r2SCAN gives YZrRu2 [P4/mmm] an energy above the convex hull of 0.0 meV per atom, a cohesive energy (E_coh) of 6.15 eV atom⁻¹, a density of states at the Fermi level of 0.38 per eV per atom, a band-structure Sommerfeld coefficient γ_band of 3.56 mJ/(mol K²) and a density ρ of 8.63 g/cm³.
r2SCAN predicts that LiYbAs [Pnma] has an energy above the convex hull of 9 meV per atom, a cohesive energy (E_coh) of 3.36 eV atom⁻¹, a density of states at the Fermi level of 0.19 per eV per atom, a band-structure Sommerfeld coefficient γ_band of 1.35 mJ/(mol K²), a density ρ of 7.10 g/cm³ and a ΔE_f with SOC of -1.183 eV atom⁻¹.